DFT results

According to HSE06, Ti2CoAl2 in I4mm (remark: doubtful: it includes the strain energy of another functional's geometry) has a ΔE_f of -0.38 eV per atom.
According to r2SCAN, SrRuIn4 in Cmcm has a ΔE_f of -0.30 eV per atom.
According to HSE06, Ti3InN in Cmmm (remark: doubtful: it includes the strain energy of another functional's geometry) has a ΔE_f of -0.93 eV per atom.
At the r2SCAN+rVV10 level, Cs2Li2P2Se6 in C2/m shows a ΔE_f of -0.92 eV per atom.
According to r2SCAN, Fe2Co5AlB2 in P4/mbm has a ΔE_f of -0.23 eV per atom.
According to r2SCAN+rVV10, CsHgTaCl6 in P312 has a ΔE_f of -1.58 eV per atom.
At the HSE06 level, Ca3AlO in Pm-3m (remark: doubtful: it includes the strain energy of another functional's geometry) shows a ΔE_f of -1.30 eV per atom.
According to HSE06, CaZrZnGa in F-43m (remark: doubtful: it includes the strain energy of another functional's geometry) has a ΔE_f of -0.18 eV per atom.
At the r2SCAN level, SrMn2Bi2 in P-3m1 (remark: not the ground state) shows a ΔE_f of -0.40 eV per atom.
According to r2SCAN, Ba2Mg3Ag2 in C2/m has a ΔE_f of -0.13 eV per atom.
In the lab, Nb2C (Mo2C type, hexagonal, P63/mmc) shows a formation enthalpy of -190 kJ/mol (298 K). At the r2SCAN level, alpha-Nb2C in Pnma shows a ΔE_f of -0.59 eV per atom.
At the r2SCAN level, Ca2ZnPtN in P4/mmm shows a ΔE_f of -0.70 eV per atom.
According to r2SCAN, Zr2O in Pnnm has a ΔE_f of -1.96 eV per atom.
At the r2SCAN level, TiNb3Sn2B2 in P3m1 shows a ΔE_f of -0.51 eV per atom.
At the r2SCAN level, MgHf3Co8 in P3m1 shows a ΔE_f of -0.21 eV per atom.
At the r2SCAN+rVV10 level, Rb4KH5 in Immm shows a ΔE_f of -0.28 eV per atom.
At the r2SCAN level, schafarzikite-type ZnSb2O4 shows a ΔE_f of -1.48 eV per atom.
According to r2SCAN+D3(BJ)-ATM+SOC, Pt4Pd3In in I4/mmm has a ΔE_f of -0.24 eV per atom.
According to optB86b-vdW, Tl2Zr(BO3)2 in R-3m has a ΔE_f of -2.39 eV per atom.
At the HSE06 level, Li2TiF6 in P-31m (remark: doubtful: it includes the strain energy of another functional's geometry) shows a ΔE_f of -3.40 eV per atom.
At the r2SCAN level, KAgAlF6 in C2 shows a ΔE_f of -2.83 eV per atom.
At the PET-OMAD-S (machine-learned potential) level, Cd2SSe in P6_3mc shows a ΔE_f of -0.59 eV per atom.
At the r2SCAN level, Li6Sr5 in Cmmm shows a ΔE_f of 0.03 eV per atom.
According to r2SCAN+rVV10, CsRbGeCl4 in I4mm has a ΔE_f of -1.76 eV per atom.
At the r2SCAN level, SrZrN2 in P6_3/mmc shows a ΔE_f of -1.56 eV per atom.
At the r2SCAN+rVV10 level, La2MgBi in P4/mmm shows a ΔE_f of -0.65 eV per atom.
According to PBEsol, Ni5Cu3 in R-3m has a ΔE_f of 0.02 eV per atom.
According to SCAN, C5H9NO3S in P1 (remark: doubtful: it includes the strain energy of another functional's geometry) has a ΔE_f of -0.50 eV per atom.
According to r2SCAN, RbP4N7 in Pnma has a ΔE_f of -0.64 eV per atom.
At the r2SCAN level, ScRhPdBi in F-43m shows a ΔE_f of -0.61 eV per atom.
According to r2SCAN+U, TaVMoO6 in P-31c has a ΔE_f of -2.58 eV per atom.
According to TM, Ru5CoNi in R3m (remark: doubtful: it includes the strain energy of another functional's geometry) has a ΔE_f of 0.16 eV per atom.